Computed values

When NaSi3Ge3 (space group Cmc21) is calculated with DFT-LDA, the unit cell volume is 555.1 Å³, the number of formula units Z is 4 and the volume per atom is 19.83 Å³.
We ran PET-OMat-S (machine-learned potential) on cubic vanadium(III) nitride and found that its unit cell volume is 70.21 Å³ and its number of formula units Z is 4.